Computed values

We ran r2SCAN with HSE06 band edges on a F-for-Se substitution (F<sub>Se</sub>) in ordered MgSe<sub>0.2</sub>S<sub>0.8</sub> [I4/mmm, tetragonal] (optimal growth conditions for forming the defect) and found that its ΔH<sub>f</sub> (E<sub>F</sub> = E<sub>VBM</sub> + E<sub>g</sub>/2) is 0.25 eV.
When SnSe<sub>2</sub> (stannic selenide) [Fdd2, orthorhombic] (wavelength: 470, thickness: 400, diameter: 20, bias: 0.8, gap: HSE06, bands: semilocal, shift: -0.28) is calculated with a photodiode's simulation (drift-diffusion from r2SCAN and HSE06, with an input set by hand) (remark: with an input set by hand), the photodiode cut-off frequency is 20.61 GHz, the quantum efficiency η at λ = 470 nm is 100 %, the bandwidth-efficiency product is 20.56 GHz and the J<sub>sat</sub> is 1042.4 A/cm².
We ran r2SCAN+rVV10 on Ba2SrThSe7 [Imm2] and found that its electron effective mass m* is 0.38 mₑ.
When SrIn<sub>6</sub>Sn<sub>4</sub> [P-6m2, hexagonal] is calculated with DFT-r2SCAN, the absorption cross section per particle volume (C<sub>abs</sub>/V) for a small sphere immersed in water, 400 to 700 nm is 8.5 μm²/μm³ and the absorption cross section per particle volume (C<sub>abs</sub>/V) for a small sphere immersed in water, 700 to 1350 nm is 2.7 μm²/μm³.